Simulation summary

Ag3VS4 in Pmc21, No. 26 / DFT-HSE06 / calculated minimum vertical gap between the valence and conduction bands: 1.32 eV / calculated E_g (with SOC): 1.32 eV